Simulation summary

| crystal | space group | theory | volume of the unit cell [Å³] | number of atoms in the cell | volume per atom [Å³] |
|---|---|---|---|---|---|
| NaGa4 | I4/mmm | r²SCAN | 196.0 | 10 | 19.60 |